Calculated properties

formula, space group, theory, remark, result
Ga3YBaO7, "Cmm2, no. 35", r²SCAN, has imaginary modes, most imaginary phonon frequency -63 cm-1; highest phonon frequency 828 cm-1; highest longitudinal phonon frequency at gamma 828 cm-1
Bi2CaO5, "Cmcm, no. 63", r²SCAN, has imaginary modes, most imaginary phonon frequency -515 cm-1
V2HfSrO8, "C2/m, no. 12", r²SCAN, has imaginary modes, most imaginary phonon frequency -34 cm-1; highest phonon frequency 1003 cm-1; highest longitudinal phonon frequency at gamma 995 cm-1
Cu3Ca2O5, "Immm, no. 71", r²SCAN, has imaginary modes, most imaginary phonon frequency -176 cm-1; highest phonon frequency 648 cm-1; highest longitudinal phonon frequency at gamma 648 cm-1
K3P, P63/mmc, r²SCAN+rVV10, has imaginary modes, most imaginary phonon frequency -21 cm-1; highest phonon frequency 210 cm-1; highest longitudinal phonon frequency at gamma 210 cm-1
Ta3O8, "Pmma, no. 51", r²SCAN, has imaginary modes, most imaginary phonon frequency -18 cm-1
Li7RbSi2O8, "C2/m, no. 12", r²SCAN, has imaginary modes, most imaginary phonon frequency -59 cm-1; highest phonon frequency 1006 cm-1; highest longitudinal phonon frequency at gamma 1006 cm-1
CoSm2BaO5, "Immm, no. 71", r²SCAN+U, has imaginary modes, most imaginary phonon frequency -53 cm-1; highest phonon frequency 774 cm-1; highest longitudinal phonon frequency at gamma 774 cm-1
CaCu2SnS4, I-42m, r²SCAN, has imaginary modes, most imaginary phonon frequency -15 cm-1; highest phonon frequency 367 cm-1; highest longitudinal phonon frequency at gamma 365 cm-1
BaLa2Te4, Cmcm, r²SCAN+rVV10, has imaginary modes, most imaginary phonon frequency -11 cm-1; highest phonon frequency 176 cm-1; highest longitudinal phonon frequency at gamma 176 cm-1
MoAlSr4O8, "Cmmm, no. 65", r²SCAN+U, has imaginary modes, most imaginary phonon frequency -319 cm-1; highest phonon frequency 835 cm-1
C16H20CoO10, P-1, r²SCAN+rVV10, has imaginary modes, most imaginary phonon frequency -42 cm-1; highest phonon frequency 3593 cm-1; highest longitudinal phonon frequency at gamma 3588 cm-1